First-principles data

| crystal | method | remark | effective work function [eV] |
|---|---|---|---|
| crystalline Ti3TaC4 on amorphous HfO2 with 7 O/nm² between them | r2SCAN meta-GGA | a learned potential made the glass; this method failed its lab check | 3.761 |
| crystalline Mo3ZrN4 on amorphous Al2O3 with 2 O/nm² between them | r2SCAN meta-GGA | a learned potential made the glass; this method failed its lab check | 4.727 |